r2SCAN+SOC run on SrRu2GeAs [I4mm] finished: density of states within about 0.4 eV of the Fermi level = 0.468 states/eV per atom